DFT results

Tl2Pb2Sb2Te3 in P-3m1, no spin by r2SCAN+rVV10 -> formation enthalpy -0.30 eV atom⁻¹
Lu2LaO4I in Cmcm, orthorhombic by PBE -> formation enthalpy -3.15 eV atom⁻¹
K2RhO2 in Immm by HSE06 -> formation enthalpy -1.06 eV atom⁻¹
BiSrI in I4/mmm, tetragonal by r2SCAN+rVV10 -> formation enthalpy -1.36 eV atom⁻¹
SbAsI4Br2 in P1, triclinic by r2SCAN+rVV10 -> formation enthalpy -0.36 eV atom⁻¹
diberyllium carbide in Fm-3m, cubic by HSE06+D3 -> formation enthalpy -0.32 eV atom⁻¹ [measured: formation enthalpy -117.2 kJ/mol (298 K)]
IrReLi2B2 in Fdd2, orthorhombic by r2SCAN -> formation enthalpy -0.26 eV atom⁻¹
ordered Ge0.5Sn0.25Si0.25O2 in P1, triclinic by PBEsol -> formation enthalpy -1.86 eV atom⁻¹
TlNaBr4 in I-42m, tetragonal by r2SCAN+rVV10 -> formation enthalpy -0.93 eV atom⁻¹
IGZO in R3m, rhombohedral by r2SCAN -> formation enthalpy -1.88 eV atom⁻¹
KSbS2 in C2/c, monoclinic by r2SCAN+rVV10 -> formation enthalpy -0.87 eV atom⁻¹
OsCo3Sb12 in R-3, rhombohedral by r2SCAN -> formation enthalpy -0.10 eV atom⁻¹
Ga4Al2N3P3 in P3m1 by PBEsol -> formation enthalpy -0.48 eV atom⁻¹
BaSrGdNbO6 in F-43m by r2SCAN -> formation enthalpy -3.29 eV atom⁻¹
SnCaF6 in R-3, rhombohedral by r2SCAN -> formation enthalpy -3.32 eV atom⁻¹
NiAs-type SnCu in P63/mmc by PBEsol -> formation enthalpy -0.07 eV atom⁻¹